Nb₆NiIr [No. 200] by r²SCAN => N(EF) with SOC 0.73 per eV per atom, cohesion energy calculated with SO coupling 6.42 eV atom⁻¹
ScFePt6 [P4/mmm] by r²SCAN => N(EF) with SOC 0.65 per eV per atom, cohesion energy calculated with SO coupling 5.61 eV atom⁻¹
GdSnO [P4/nmm] by r²SCAN => N(EF) with SOC 0.20 per eV per atom
Pd₇InSb₂P₂ [No. 139] by r²SCAN => N(EF) with SOC 0.32 per eV per atom
Cs4AuBr7 [C2/m] by r2SCAN+rVV10 => N(EF) with SOC 0.08 per eV per atom